Calculated properties

crystal, symmetry, system, functional, surface energy γ [J m⁻²]
Li2MgZnN2, R3m, "(11-20)-oriented surface, 6.9 Å film", DFT (PBEsol), 1.17